Within DFT-r2SCAN, Sc7N in Cmc2_1, #36 is found to have a cell volume V of 693.1 Å³ and a number of atoms in the cell of 32.
Bi3SbS2Se2Te2 in Pm, #6 was studied in HSE06+D3, where its volume of the unit cell equals 297.5 Å³ and its number of formula units Z equals 1.
SrIrPdO6 in P312 was studied in N12, where its unit cell volume equals 124.4 Å³, its number of atoms in the cell equals 9 and its volume per atom equals 13.82 Å³.
Within DFT-PBEsol, Rb2SeCl4Br2 in I4/mmm, #139 is found to have a volume of the unit cell of 523.2 Å³ and a number of atoms in the cell of 18.
Within DFT-PBEsol, MgSnZn2O4 in Pmm2, #25 is found to have a cell volume V (8 atoms) of 106.3 Å³.
Within PET-OMat-S (machine-learned potential), ScGe2SbS5 in Cm, #8 is found to have a cell volume (18 atoms) of 424.0 Å³.
Within DFT-r2SCAN, magnesium telluride in Pm-3n, #223 is found to have a cell volume V of 501.4 Å³ and a number of atoms in the cell of 12.
orthorhombic-I HfO2 in Pbca was studied in DFT-PBEsol, where its unit cell volume (24 atoms) equals 259.6 Å³ and its volume per atom equals 10.82 Å³.
Within r2SCAN+rVV10, stannite-type Cu2CdSiTe4 is found to have a unit cell volume of 440.8 Å³ and a number of atoms in the cell of 16.
Within SevenNet-l3i5 (machine-learned potential), Sc3AlN4 in C2/m, #12 is found to have a cell volume V of 173.8 Å³ and a number of formula units Z of 2.
YMnAl3 in Pnma, #62 was studied in DFT-r2SCAN, where its unit cell volume equals 374.6 Å³ and its number of formula units Z equals 4.
Within PET-OMat-S (machine-learned potential), Zr4Fe2Ni2Bi3Sb in C2, #5 is found to have a unit-cell volume (24 atoms) of 480.6 Å³ and a volume per atom of 20.03 Å³.
Within DFT-r2SCAN, W2NiP4 in R-3m is found to have a cell volume (hexagonal axes, Z = 3) of 311.8 Å³.
LaIr2Al2 in I4/mmm was studied in DFT-HSE06, where its unit cell volume (Z = 2) equals 189.2 Å³.
Ge5Si in I-4m2, #119 was studied in DFT-PBE, where its unit cell volume (Z = 2) equals 280.1 Å³.
Pt2GeSi in Pmn21 was studied in PET-OMat-S (machine-learned potential), where its unit cell volume (8 atoms) equals 128.5 Å³ and its volume per atom equals 16.06 Å³.
Within BEEF-vdW, Ti2Pd2LiAg in Amm2, #38 is found to have a cell volume (12 atoms) of 193.6 Å³.
ZrTi2 in P6/mmm, #191 was studied in DFT-r2SCAN, where its cell volume V (Z = 1) equals 58.89 Å³.
CdZnP2S6 in C2, #5 was studied in PBE+D3(BJ), where its volume of the conventional unit cell (20 atoms) equals 408.3 Å³ and its volume per atom equals 20.42 Å³.
Within DFT-PBEsol, carbon dioxide in P6_222, #180 is found to have a cell volume V of 72.50 Å³ and a number of formula units Z of 3.
YTi2Al4 in I4/mmm, #139 was studied in DFT-r2SCAN, where its volume of the conventional unit cell equals 257.5 Å³ and its number of atoms in the cell equals 14.
CsCl-type RuGa was studied in r2SCAN+rVV10, where its conventional cell volume equals 26.72 Å³, its number of formula units Z equals 1 and its volume per atom equals 13.36 Å³.
Within r2SCAN+rVV10, Cd(HF2)2 in Fddd, #70 is found to have a volume of the conventional unit cell (Z = 8) of 562.2 Å³ and a volume per atom of 10.04 Å³.
Within DFT-r2SCAN, Mg5Sb in Cmmm, #65 is found to have a unit cell volume (12 atoms) of 270.7 Å³ and a volume per atom of 22.56 Å³.
ScAlN2 in P-4m2, #115 was studied in MS0, where its unit cell volume equals 49.94 Å³ and its number of formula units Z equals 1.
Ta2Mo2O11 in R-3m, #166 was studied in DFT (LDA), where its unit cell volume (hexagonal axes) equals 659.9 Å³ and its number of formula units Z equals 3.
Within DFT-r2SCAN, Sc2AlN3 in P-3m1, #164 is found to have a unit cell volume of 62.34 Å³ and a number of formula units Z of 1.
Within DFT-r2SCAN, Mg8In3 in C2/m, #12 is found to have a unit cell volume of 491.0 Å³ and a number of formula units Z of 2.
Within DFT-HSE06, titanium(II) sulfide in P6_3/mmc, #194 is found to have a volume of the conventional unit cell of 57.64 Å³, a number of atoms in the cell of 4 and a volume per atom of 14.41 Å³.
Within DFT-PBE, Hf2RuNi in Immm, #71 is found to have a volume of the conventional unit cell (32 atoms) of 531.8 Å³.
IrNi3Si8 in P4/mmm was studied in SevenNet-l3i5 (machine-learned potential) (remark: doubtful: it relaxed to a cell whose proportions differ from the given one's by over 8%), where its cell volume equals 167.1 Å³, its number of atoms in the cell equals 12 and its volume per atom equals 13.92 Å³.
AuNiPdSn in P3m1, #156 was studied in DFT-PBE, where its unit cell volume equals 75.52 Å³, its number of atoms in the cell equals 4 and its volume per atom equals 18.88 Å³.